r²SCAN run on FeNiPt (Amm2) finished: (ρλ)_max (worst transport axis) = 12.9 ×10⁻¹⁶ Ω m², transport spin polarization Pt = 66 %
r²SCAN run on Sr2RhPt3Sn4 (P-4m2) finished: (ρλ)_max (worst transport axis) = 54.2 ×10⁻¹⁶ Ω m²
r²SCAN run on Ca2LaZn3 (Cmmm) finished: (ρλ)_max (worst transport axis) = 23.1 ×10⁻¹⁶ Ω m²
r²SCAN run on La3Ag4Al4 (Immm) finished: (ρλ)_max (worst transport axis) = 31.0 ×10⁻¹⁶ Ω m²
r²SCAN run on La2Ag4Zn3Ga (P-4m2) finished: (ρλ)_max (worst transport axis) = 27.4 ×10⁻¹⁶ Ω m²
r²SCAN run on Mg3Rh4Sn (R-3m) finished: (ρλ)_max (worst transport axis) = 13.9 ×10⁻¹⁶ Ω m²
r²SCAN run on VFeRh4Zn2 (P4/mmm) finished: (ρλ)_max (worst transport axis) = 48.0 ×10⁻¹⁶ Ω m², transport spin polarization Pt = 76 %
r²SCAN run on Ni2PtGe (I4/mcm) finished: (ρλ)_max (worst transport axis) = 32.2 ×10⁻¹⁶ Ω m²
r²SCAN run on Y3Au4Al2 (C2/m) finished: (ρλ)_max (worst transport axis) = 29.8 ×10⁻¹⁶ Ω m²
r²SCAN run on Ca2PdSn8 (P4/mmm) finished: (ρλ)_max (worst transport axis) = 20.2 ×10⁻¹⁶ Ω m²
r²SCAN run on ScRh2Ge (Cmcm) finished: (ρλ)_max (worst transport axis) = 19.5 ×10⁻¹⁶ Ω m²
r²SCAN run on Sc2HfZr4 (R3m) finished: (ρλ)_max (worst transport axis) = 29.7 ×10⁻¹⁶ Ω m², transport spin polarization Pt = -5 %
r²SCAN run on Sc5In4 (P63/mcm) finished: (ρλ)_max (worst transport axis) = 42.2 ×10⁻¹⁶ Ω m², transport spin polarization Pt = 0.0 %
r²SCAN run on HfTaGa (Ima2) finished: (ρλ)_max (worst transport axis) = 34.7 ×10⁻¹⁶ Ω m²
r²SCAN run on PdRh3Te6 (R3) finished: (ρλ)_max (worst transport axis) = 25.2 ×10⁻¹⁶ Ω m²
r²SCAN run on Y2ZnSe (Cmcm) finished: (ρλ)_max (worst transport axis) = 25.9 ×10⁻¹⁶ Ω m²